Calculated properties

Within r2SCAN, AlGe8 [C2/m] is found to have a conventional cell volume of 817.2 Å³ and a number of formula units Z of 4.